NiZr3P2 (Pnma, orthorhombic) | r2SCAN | electric field gradient Vzz at Ni: -2.05 ×10²¹ V/m² | Ni quadrupolar asymmetry parameter ηQ: 0.65 | size of the Ni NMR quadrupolar coupling CQ: 8.02 MHz | highest pure quadrupole resonance frequency of nickel: 4.28 MHz
MgFr2H4 (I4/mmm, tetragonal) | r2SCAN | electric field gradient Vzz at Fr: 6.64 ×10²¹ V/m² | Fr quadrupolar asymmetry parameter ηQ: 0.00 | electric field gradient Vzz at Mg: -2.47 ×10²¹ V/m² | Mg quadrupolar asymmetry parameter ηQ: 0.00 | size of the Mg NMR quadrupolar coupling CQ: 11.9 MHz | highest pure quadrupole resonance frequency of magnesium: 3.56 MHz
Au2Rb6OBr2 (C2/m, monoclinic) | r2SCAN+rVV10 | electric field gradient Vzz at O: -0.79 ×10²¹ V/m² | O quadrupolar asymmetry parameter ηQ: 0.88 | size of the O NMR quadrupolar coupling CQ: 0.492 MHz | highest pure quadrupole resonance frequency of oxygen: 0.133 MHz | electric field gradient Vzz at Br: 1.73 ×10²¹ V/m² | Br quadrupolar asymmetry parameter ηQ: 0.03
Sc8MgAg2 (C2/m) | r2SCAN | electric field gradient Vzz at Mg: 0.82 ×10²¹ V/m² | Mg quadrupolar asymmetry parameter ηQ: 0.63 | size of the Mg NMR quadrupolar coupling CQ: 3.93 MHz | highest pure quadrupole resonance frequency of magnesium: 1.10 MHz | electric field gradient Vzz at Ag: 2.50 ×10²¹ V/m² | Ag quadrupolar asymmetry parameter ηQ: 0.20
MgRhBi2 (P-3m1) | r2SCAN | electric field gradient Vzz at Mg: -2.37 ×10²¹ V/m² | Mg quadrupolar asymmetry parameter ηQ: 0.00 | size of the Mg NMR quadrupolar coupling CQ: 11.4 MHz | highest pure quadrupole resonance frequency of magnesium: 3.42 MHz | electric field gradient Vzz at Rh: 1.40 ×10²¹ V/m² | Rh quadrupolar asymmetry parameter ηQ: 0.00
NiY4Ge8 (Pmm2, orthorhombic) | r2SCAN | electric field gradient Vzz at Ni: 1.48 ×10²¹ V/m² | Ni quadrupolar asymmetry parameter ηQ: 0.20 | size of the Ni NMR quadrupolar coupling CQ: 5.78 MHz | highest pure quadrupole resonance frequency of nickel: 2.91 MHz
BaSnSi2O6 (Cmcm) | r2SCAN | electric field gradient Vzz at Ba: -9.16 ×10²¹ V/m² | Ba quadrupolar asymmetry parameter ηQ: 0.08 | size of the Ba NMR quadrupolar coupling CQ: 52.3 MHz | highest pure quadrupole resonance frequency of barium: 26.2 MHz | electric field gradient Vzz at Sn: -14.3 ×10²¹ V/m² | Sn quadrupolar asymmetry parameter ηQ: 0.05
Co2YLa2 (C2/c, monoclinic) | r2SCAN | electric field gradient Vzz at La: 13.9 ×10²¹ V/m² | La quadrupolar asymmetry parameter ηQ: 0.71 | size of the La NMR quadrupolar coupling CQ: 69.5 MHz | highest pure quadrupole resonance frequency of lanthanum: 14.1 MHz | electric field gradient Vzz at Y: 7.97 ×10²¹ V/m² | Y quadrupolar asymmetry parameter ηQ: 0.87
C10H8O8Zn (C2/c, monoclinic) | r2SCAN+rVV10 | electric field gradient Vzz at Zn: -3.41 ×10²¹ V/m² | Zn quadrupolar asymmetry parameter ηQ: 0.19 | size of the Zn NMR quadrupolar coupling CQ: 10.1 MHz | highest pure quadrupole resonance frequency of zinc: 3.00 MHz
RuMg2Er2 (I4/mmm, tetragonal) | r2SCAN | electric field gradient Vzz at Mg: 0.03 ×10²¹ V/m² | electric field gradient Vzz at Ru: 5.83 ×10²¹ V/m² | Ru quadrupolar asymmetry parameter ηQ: 0.00 | size of the Ru NMR quadrupolar coupling CQ: 64.9 MHz | highest pure quadrupole resonance frequency of ruthenium: 19.5 MHz
silver oxide (Ibam, orthorhombic) | r2SCAN | electric field gradient Vzz at O: 1.81 ×10²¹ V/m² | O quadrupolar asymmetry parameter ηQ: 0.78 | size of the O NMR quadrupolar coupling CQ: 1.12 MHz | highest pure quadrupole resonance frequency of oxygen: 0.308 MHz
VMnMg6O8 (P4/mmm, tetragonal) | r2SCAN+U | electric field gradient Vzz at Mn: 2.04 ×10²¹ V/m² | Mn quadrupolar asymmetry parameter ηQ: 0.15 | size of the Mn NMR quadrupolar coupling CQ: 16.2 MHz | highest pure quadrupole resonance frequency of manganese: 4.85 MHz | electric field gradient Vzz at V: -0.49 ×10²¹ V/m² | V quadrupolar asymmetry parameter ηQ: 0.97
Ir4MgLa2Sb3 (P-4m2, tetragonal) | r2SCAN | electric field gradient Vzz at La: 6.94 ×10²¹ V/m² | La quadrupolar asymmetry parameter ηQ: 0.09 | size of the La NMR quadrupolar coupling CQ: 34.5 MHz | highest pure quadrupole resonance frequency of lanthanum: 7.40 MHz | electric field gradient Vzz at Mg: -0.18 ×10²¹ V/m² | Mg quadrupolar asymmetry parameter ηQ: 0.00
Zn2SrBa2 (P4/mbm, tetragonal) | r2SCAN | electric field gradient Vzz at Sr: 4.12 ×10²¹ V/m² | Sr quadrupolar asymmetry parameter ηQ: 0.00 | size of the Sr NMR quadrupolar coupling CQ: 30.4 MHz | highest pure quadrupole resonance frequency of strontium: 5.06 MHz | electric field gradient Vzz at Zn: 3.13 ×10²¹ V/m² | Zn quadrupolar asymmetry parameter ηQ: 0.58
SrAgZn2 (R3m) | r2SCAN | electric field gradient Vzz at Sr: -5.13 ×10²¹ V/m² | Sr quadrupolar asymmetry parameter ηQ: 0.00 | size of the Sr NMR quadrupolar coupling CQ: 37.8 MHz | highest pure quadrupole resonance frequency of strontium: 6.31 MHz | electric field gradient Vzz at Ag: 12.3 ×10²¹ V/m² | Ag quadrupolar asymmetry parameter ηQ: 0.00
Li2TiCl6 (R-3) | r2SCAN+rVV10 | electric field gradient Vzz at Li: -0.007 ×10²¹ V/m² | Li quadrupolar asymmetry parameter ηQ: 0.00 | size of the Li NMR quadrupolar coupling CQ: 0.0065 MHz | highest pure quadrupole resonance frequency of lithium: 0.0032 MHz | electric field gradient Vzz at Ti: 0.055 ×10²¹ V/m² | Ti quadrupolar asymmetry parameter ηQ: 0.00
YAgKCl5 (C2/c, monoclinic) | r2SCAN+rVV10 | electric field gradient Vzz at K: -2.00 ×10²¹ V/m² | K quadrupolar asymmetry parameter ηQ: 0.46 | size of the K NMR quadrupolar coupling CQ: 2.91 MHz | highest pure quadrupole resonance frequency of potassium: 1.51 MHz | electric field gradient Vzz at Ag: 4.41 ×10²¹ V/m² | Ag quadrupolar asymmetry parameter ηQ: 0.78
C12H30IN6NaO6 (R-3) | r2SCAN+rVV10 | electric field gradient Vzz at I: -2.92 ×10²¹ V/m² | I quadrupolar asymmetry parameter ηQ: 0.00 | size of the I NMR quadrupolar coupling CQ: 48.6 MHz | highest pure quadrupole resonance frequency of iodine: 14.6 MHz
MoGdO4F (P2_1/c, monoclinic) | r2SCAN | electric field gradient Vzz at Gd: 9.35 ×10²¹ V/m² | Gd quadrupolar asymmetry parameter ηQ: 0.59 | size of the Gd NMR quadrupolar coupling CQ: 287 MHz | highest pure quadrupole resonance frequency of gadolinium: 152 MHz | electric field gradient Vzz at Mo: 5.47 ×10²¹ V/m² | Mo quadrupolar asymmetry parameter ηQ: 0.76
Ti6In2CO (Fm-3m) | r2SCAN | electric field gradient Vzz at Ti: -7.70 ×10²¹ V/m² | Ti quadrupolar asymmetry parameter ηQ: 0.00 | size of the Ti NMR quadrupolar coupling CQ: 46.0 MHz | highest pure quadrupole resonance frequency of titanium: 9.85 MHz | electric field gradient Vzz at In: -0.48 ×10²¹ V/m² | In quadrupolar asymmetry parameter ηQ: 0.22
Pt2BaP2 (I4/mmm, tetragonal) | r2SCAN | electric field gradient Vzz at Ba: -4.26 ×10²¹ V/m² | Ba quadrupolar asymmetry parameter ηQ: 0.00 | size of the Ba NMR quadrupolar coupling CQ: 24.3 MHz | highest pure quadrupole resonance frequency of barium: 12.1 MHz | electric field gradient Vzz at P: -4.29 ×10²¹ V/m² | P quadrupolar asymmetry parameter ηQ: 0.00
Rb4OBr2 (I4/mmm, tetragonal) | r2SCAN+rVV10 | electric field gradient Vzz at O: 1.28 ×10²¹ V/m² | O quadrupolar asymmetry parameter ηQ: 0.00 | size of the O NMR quadrupolar coupling CQ: 0.793 MHz | highest pure quadrupole resonance frequency of oxygen: 0.238 MHz | electric field gradient Vzz at Br: -2.49 ×10²¹ V/m² | Br quadrupolar asymmetry parameter ηQ: 0.00
ZnRhRuY2 (Imm2, orthorhombic) | r2SCAN | electric field gradient Vzz at Y: -6.23 ×10²¹ V/m² | Y quadrupolar asymmetry parameter ηQ: 0.68 | electric field gradient Vzz at Ru: -11.8 ×10²¹ V/m² | Ru quadrupolar asymmetry parameter ηQ: 0.53 | size of the Ru NMR quadrupolar coupling CQ: 132 MHz | highest pure quadrupole resonance frequency of ruthenium: 37.6 MHz
NH4SmHP3O10 (P-1, triclinic) | r2SCAN+rVV10 | electric field gradient Vzz at N: -1.04 ×10²¹ V/m² | N quadrupolar asymmetry parameter ηQ: 0.32 | size of the N NMR quadrupolar coupling CQ: 0.516 MHz | highest pure quadrupole resonance frequency of nitrogen: 0.428 MHz
C6H14Cl2N8Sn (P2_1/c, monoclinic) | r2SCAN+rVV10 | electric field gradient Vzz at Sn: -54.6 ×10²¹ V/m² | Sn quadrupolar asymmetry parameter ηQ: 0.06 | electric field gradient Vzz at Cl: 8.83 ×10²¹ V/m² | Cl quadrupolar asymmetry parameter ηQ: 0.37 | size of the Cl NMR quadrupolar coupling CQ: 17.4 MHz | highest pure quadrupole resonance frequency of chlorine: 8.92 MHz
Bi2Sn3In2 (Pnnm, orthorhombic) | r2SCAN+rVV10 | electric field gradient Vzz at In: 6.54 ×10²¹ V/m² | In quadrupolar asymmetry parameter ηQ: 0.19 | size of the In NMR quadrupolar coupling CQ: 122 MHz | highest pure quadrupole resonance frequency of indium: 20.3 MHz | electric field gradient Vzz at Bi: -16.3 ×10²¹ V/m² | Bi quadrupolar asymmetry parameter ηQ: 0.61
lithium superoxide (P2_1/c, monoclinic) | r2SCAN | electric field gradient Vzz at Li: 0.16 ×10²¹ V/m² | Li quadrupolar asymmetry parameter ηQ: 0.43 | size of the Li NMR quadrupolar coupling CQ: 0.153 MHz | highest pure quadrupole resonance frequency of lithium: 0.079 MHz
Zn4CuMg (Pmma, orthorhombic) | r2SCAN | electric field gradient Vzz at Mg: 0.55 ×10²¹ V/m² | Mg quadrupolar asymmetry parameter ηQ: 0.81 | size of the Mg NMR quadrupolar coupling CQ: 2.64 MHz | highest pure quadrupole resonance frequency of magnesium: 0.721 MHz | electric field gradient Vzz at Cu: -1.34 ×10²¹ V/m² | Cu quadrupolar asymmetry parameter ηQ: 0.56
Rh3NiSr4O12 (Im-3m, cubic) | r2SCAN+U | electric field gradient Vzz at Sr: -1.20 ×10²¹ V/m² | Sr quadrupolar asymmetry parameter ηQ: 0.00 | size of the Sr NMR quadrupolar coupling CQ: 8.87 MHz | highest pure quadrupole resonance frequency of strontium: 1.48 MHz | electric field gradient Vzz at Ni: 0.00 ×10²¹ V/m² | electric field gradient Vzz at Rh: 0.97 ×10²¹ V/m²
Tl4As (P4/nbm, tetragonal) | r2SCAN+rVV10 | electric field gradient Vzz at Tl: 6.18 ×10²¹ V/m² | Tl quadrupolar asymmetry parameter ηQ: 0.35 | electric field gradient Vzz at As: -2.20 ×10²¹ V/m² | As quadrupolar asymmetry parameter ηQ: 0.00 | size of the As NMR quadrupolar coupling CQ: 16.6 MHz | highest pure quadrupole resonance frequency of arsenic: 8.28 MHz
NiMn3Sn2P6O24 (P1, triclinic) | r2SCAN+U | electric field gradient Vzz at Ni: -2.00 ×10²¹ V/m² | Ni quadrupolar asymmetry parameter ηQ: 0.66 | size of the Ni NMR quadrupolar coupling CQ: 7.84 MHz | highest pure quadrupole resonance frequency of nickel: 4.20 MHz
InBaGe2Se6 (C2/c, monoclinic) | r2SCAN+rVV10 | electric field gradient Vzz at Ba: 9.16 ×10²¹ V/m² | Ba quadrupolar asymmetry parameter ηQ: 0.41 | size of the Ba NMR quadrupolar coupling CQ: 52.3 MHz | highest pure quadrupole resonance frequency of barium: 26.9 MHz | electric field gradient Vzz at In: -4.99 ×10²¹ V/m² | In quadrupolar asymmetry parameter ηQ: 0.75